Task: estimate the DFT (r2SCAN) result for Ba₂PtIn₇ in P-4m2.
Answer: bare Drude plasma energy 4.25 eV, minimum unscreened plasma energy over polarizations 2.92 eV, energy of the lowest plasmon mode 10.59 eV, plasmonic figure of merit −ε′/ε″ at 633 nm 0.30, αs (opaque sample) 38 % and daylight transmittance of a 10 nm film 24 %

Q: What does r2SCAN+D3(BJ) give for 1T-titanium ditelluride (under uniaxial strain of +1.5% in the [1-100] direction)?
A: The wavenumber of the lowest-lying optical phonon at the Brillouin zone centre (negative if imaginary) is 103.6 cm-1.

Task: estimate the DFT (r2SCAN) result for Ca₆Al₂NF in Fm-3m.
Answer: formation enthalpy -1.04 eV per atom

Q: What does r2SCAN with HSE06 band edges give for a ScRu/3C-SiC(001) stack (remark: this method failed its lab check)?
A: The electron barrier height is 0.52 eV and the hole barrier height is 1.70 eV.

Task: estimate the DFT (r2SCAN) result for SrAgZn₂Ge in Imm2.
Answer: average Bader volume of Sr 19.2 Å3, average Bader volume of Ag 22.5 Å3, average Bader volume of Zn 18.7 Å3 and average Bader volume of Ge 24.3 Å3

Q: What does SevenNet-0 (machine-learned potential) give for Lu₆As₃Sb₂Bi in C2/m?
A: The bulk modulus B0 is 69 GPa.

Task: estimate the r2SCAN+rVV10 result for I-4 Ni3P(110) on P63/mmc Mg(0001).
Answer: work of separation 2.23 J m⁻², shortest interatomic distance across the interface 2.44 Å and work function of Ni₃P minus that of Mg 1.01 eV

Task: estimate the r2SCAN+rVV10 result for cesium antimony iodide in P-3m1.
Answer: energy above the convex hull 0.0 meV/atom, crystal binding energy relative to isolated atoms 2.53 eV per atom, density 4.69 g/cm³ and DFT+SOC formation energy -1.016 eV per atom

Task: estimate the DFT (r2SCAN) result for O vacancy in amorphous Nb2O5 (mean over sites) (remark: the same calculation in HSE06 failed its lab check; a learned potential made the glass).
Answer: (2+/+) thermodynamic transition level above the valence band edge 3.01 eV, (+/0) thermodynamic transition level above the valence band edge 2.87 eV, (0/−) thermodynamic transition level above the valence band edge 3.16 eV and (2+/0) thermodynamic transition level above the valence band edge 2.93 eV

Q: What does r2SCAN+rVV10 give for a trigonal ZrS₂(0001)/orthorhombic Al₂TiO₅(010) junction?
A: The work of separation is 0.372 J m⁻², the shortest interatomic distance across the interface is 2.21 Å and the interface dipole barrier is 0.219 eV.

Q: What does r2SCAN+rVV10 give for AgAuSbTe₃ in P2₁/m?
A: The electric field gradient (EFG) Vzz at silver nuclei is -5.42 ×10²¹ V/m², the asymmetry parameter of the electric field gradient at Ag is 0.22, the electric field gradient (EFG) Vzz at antimony nuclei is -7.81 ×10²¹ V/m², the asymmetry parameter of the electric field gradient at Sb is 0.29, the abs(CQ) for Sb is 103 MHz and the max. NQR freq. (Sb) is 30.3 MHz.

Q: What does r2SCAN+D3 give for non-crystalline Ge₀.₂₁Se₀.₆₄₈S₀.₁₄₂ (remark: a learned potential made the glass)?
A: The formation energy E_f is -0.111 eV per atom.

Q: What does DD-r2SCANH give for SnBiTe3 in R-3?
A: The calculated band gap is 0.67 eV.

Q: What does SG4 give for Cu₂ZnGa₂S₅ in Cm (using the Cu₂ZnIn₂S₅ cell parameters) (remark: doubtful: the gap is so narrow that the bands may be crossed or inverted)?
A: The calculated band gap is 0.08 eV.

Task: estimate the r2SCAN+rVV10 result for the (101) face of tantalum ditelluride in C2/m (terminated by Te over Te, Ta, Te and Ta).
Answer: isotropic surface stress f (tensile positive) 0.4 N/m

Q: What does DFT (r2SCAN) give for Ca2PtAlO6 in P21/c?
A: The minimum Al–O interatomic distance is 1.89 Å, the minimum Pt–O interatomic distance is 1.98 Å and the minimum Ca–O interatomic distance is 2.31 Å.

Task: estimate the DFT (r2SCAN) result for WCr₄Ir in F-43m.
Answer: net magnetization 0.00 Bohr magnetons per atom

Q: What does r2SCAN + spin-orbit coupling give for free carriers (electrons) in Sr₃SbBO₃ in P6₃/mmc?
A: The maximum S²σ/τ at 300 K is 14 ×10¹⁰ W/(m K² s), the maximum S²σ/τ at 600 K is 38 ×10¹⁰ W/(m K² s) and the maximum S²σ/τ at 900 K is 54 ×10¹⁰ W/(m K² s).

Q: What does r2SCAN+U give for ZrMoO₄ in C2/m?
A: The energy above the convex hull is 67 meV/atom and the density is 5.66 g/cm³.

Q: What does DFT (r2SCAN) give for HfTiZn in I4mm?
A: The elastic stiffness constant C11 is 193 GPa, the elastic stiffness constant C12 is 61.7 GPa, the elastic stiffness constant C13 is 101 GPa, the elastic stiffness constant C33 is 155 GPa, the elastic stiffness constant C44 is 115 GPa and the elastic stiffness constant C66 is 42.5 GPa.

Q: What does HSE06 + spin-orbit coupling give for free carriers (electrons) in magnesium sulfate in Pnma?
A: The maximum S²σ/τ at 300 K is 3.0 ×10¹⁰ W/(m K² s), the maximum S²σ/τ at 600 K is 8.2 ×10¹⁰ W/(m K² s) and the maximum S²σ/τ at 900 K is 15 ×10¹⁰ W/(m K² s).

Task: estimate the DFT (r2SCAN) result for Co2NiZn8 in Immm.
Answer: cell volume per atom 13.1 Å3/atom

Q: What does DFT (r2SCAN) give for Cu₂HfTeSe₂ in C2/m?
A: The centroid of the occupied Te 5p PDOS (E_VBM = 0) is -3.76 eV, the Se 4p PDOS per atom integrated over occupied states is 4.6 and the centroid of the occupied Se 4p PDOS (E_VBM = 0) is -3.71 eV.

Task: estimate the SevenNet-l3i5 (machine-learned potential) result for Rb2ZnCdOSe2 in Cm.
Answer: bulk modulus B0 22 GPa

Q: What does r2SCAN+D3(BJ) give for CaSiPAs in I212121?
A: The orientationally averaged effective hole mass (harmonic average) is 0.361 m_0.

Task: estimate the DFT (r2SCAN) result for Y4Ir2Zn in R-3m.
Answer: Y 4d projected DOS at the Fermi level (states/eV per Y atom) 0.74, Ir 5d projected DOS at the Fermi level (states/eV per Ir atom) 0.23 and Zn 3d projected DOS at the Fermi level (states/eV per Zn atom) 0.017

Task: estimate the DFT (r2SCAN) result for Mg₈CuGa₂ in C2/m.
Answer: elastic stiffness constant C11 78.4 GPa, elastic stiffness constant C12 29.4 GPa, elastic stiffness constant C13 29.6 GPa, elastic stiffness constant C22 93.1 GPa, elastic stiffness constant C23 37.3 GPa and elastic stiffness constant C33 79.0 GPa

Task: estimate the r2SCAN+rVV10 with HSE06 band edges result for N replacing Se in ordered Cd₀.₅Zn₀.₅Se in P-4m2 (remark: further charges may be stable).
Answer: unpaired electron count at charge 0 1 and unpaired electron count at charge -1 0.00

Q: What does hybrid DFT (HSE06) give for CdZn₂STe₂ in C222?
A: The longest center-to-vertex distance in the Zn coordination polyhedron is 2.678 Å.

Q: What does r2SCAN+rVV10 give for Ba₂AuP₃ in P2₁/c?
A: The average electron effective mass is 0.80 m_0.

Task: estimate the DFT (r2SCAN) result for Nb2Mo8Ga in C2/m.
Answer: Nb 4d projected DOS at the Fermi level (states/eV per Nb atom) 0.54, Mo 4d projected DOS at the Fermi level (states/eV per Mo atom) 0.60, Ga 4s projected DOS at the Fermi level (states/eV per Ga atom) 0.022 and Ga 4p projected DOS at the Fermi level (states/eV per Ga atom) 0.27

Q: What does DFT (r2SCAN) give for Mg₅ZnO₆ in P-3m1 (under an applied pressure of 20 GPa)?
A: The a-axis lattice constant is 2.885 Å, the lattice parameter c is 14.13 Å, the density is 4.613 g/cm³, the mean nearest-neighbor separation is 2.034 Å, the shortest O–neighbor distance in the first coordination shell is 2.021 Å and the longest center-to-vertex distance in the O coordination polyhedron is 2.074 Å.